Calculated properties

With DFT (r2SCAN), we obtain for La2CuN2 (I4/mmm, #139) a magnitude of the Cu quadrupole coupling constant of 45.5 MHz, a Cu NQR frequency ν_NQR (highest line) of 22.7 MHz, a Vzz at the N nucleus of 2.08 ×10²¹ V/m², an electric field gradient asymmetry η at the nitrogen nucleus of 0.00, a magnitude of the N quadrupole coupling constant of 1.03 MHz and a N NQR frequency ν_NQR (highest line) of 0.769 MHz. With r2SCANh, we obtain for MgZn2Se3 (Cc, #9) a magnetization M of 0.00 μB/atom. Calculations on C12H8Cl2N4Ni (P2_1/c, #14) with hybrid DFT (HSE06) yield a theoretical minimum direct energy gap of 3.58 eV. With vdW-DF-cx, we obtain for CaAlF6 (Fm-3m, #225) (+1.5% uniaxial strain along [111]) a density of states within about 0.2 eV of the Fermi energy of 1.417 states/eV per atom, a strain-induced change in total energy of 0.224 meV/atom and a σ_uniaxial (tensile > 0) of 0.279 GPa. With DFT (PBEsol), we obtain for a (100)-oriented TaNb2Si2 surface (P4/mbm, #127) (13.4 Å film) a γ_surf of 2.70 J/m2. Calculations on TiBN2 (C2/c, #15) with DFT (r2SCAN) yield a heat of formation of -1.14 eV per atom. Calculations on Tutton salt K2Cu(SO4)2·6H2O with DFT (r2SCAN) yield a heat of formation of -1.32 eV per atom. With DFT (r2SCAN), we obtain for MgRu2P2 (I4/mmm) a wavelength of the reflectance dip of 720 nm and a R_min at the reflectivity dip of 38 %.